With r²SCAN+U, we obtain for triclinic FeVP4O14 (P1, triclinic) a C24 of -4.5 GPa, a C25 of -1.5 GPa, a C26 of 20.3 GPa, a C34 of -5.0 GPa, a C35 of -4.2 GPa and a C36 of 29.4 GPa.
Calculations on PrAg3Se3 (P-31m) with HSE (remark: 4f levels left out) yield a calculated min. direct gap of 1.60 eV and a bandgap calculated with spin–orbit coupling (SOC) of 1.49 eV.
Calculations on monoclinic PaIn2NaSe4 (P2/m, monoclinic) with r²SCAN+rVV10 yield an energy above the hull (EAH) of 102 meV per atom, a cohesion energy of 4.05 eV atom⁻¹, a mass density of 5.93 g/cm^3 and an energy of formation including the spin-orbit interaction of -1.048 eV atom⁻¹.
With r²SCAN, we obtain for orthorhombic Au2IrTi2 (Cmmm, orthorhombic) a main component Vzz of the EFG tensor at Ti of 0.73 ×10²¹ V/m², an electric field gradient asymmetry η at the titanium nucleus of 0.29, a magnitude of e²qQ/h at the Ti site of 4.37 MHz and a position of the highest-frequency peak in the titanium NQR spectrum of 0.928 MHz.
Calculations on orthorhombic IrV with optB88-vdW yield an E_f of -0.56 eV atom⁻¹.
Calculations on In3Ga4AlAs8 (Pm) (+2% biaxial strain in the (010) plane, other dimensions held) with r²SCAN (remark: doubtful: the gap is so narrow that the bands may be crossed or inverted) yield a calculated Eg^dir of 0.026 eV.
With v2-sregTM, we obtain for a trigonal Mo2VCsO8(10-10) slab (P-3m1, trigonal) (slab thickness = 4.9 Å) a net magnetization of 0.17 Bohr magnetons per atom.
With r²SCAN shifted to the HSE06 gap, we obtain for MgGa2O4 (Cm) a long-wavelength refractive index of 1.82, a high-frequency relative permittivity of 3.30, a 589 nm refractive index of 1.84, a long-wavelength birefringence of 0.013, a birefringence (λ = 589 nm) of 0.013 and an Abbe number of 46. In the lab, MgGa2O4 (spinel, Fd-3m) shows a refractive index of 1.88 (single crystal, at 600 nm, ellipsometry).